Y2PdO4 (I4/mmm) | PBEsol | conventional cell volume (Z = 2) 177.4 Å³ | volume per atom 12.67 Å³
NbRhPt4 (C2/m) | r2SCAN | conventional cell volume (Z = 2) 183.2 Å³ | volume per atom 15.27 Å³
PuIn (P4/mmm) | r2SCAN | conventional cell volume (2 atoms) 52.11 Å³ | volume per atom 26.05 Å³
ordered SnS0.5Se1.5 (Pm) | PET-OMAD-S+D3(BJ) (machine-learned potential) | conventional cell volume (6 atoms) 136.9 Å³